| Formula | Symmetry | Functional | Result |
|---|---|---|---|
| TaRuCu2 | I4/mmm | SCAN | conventional cell volume (Z = 2) 106.6 Å³ |
| CuPt-ordered GaAlAs2 | R3m | PBE | conventional cell volume (hexagonal axes) 285.4 Å³; number of formula units Z 3 |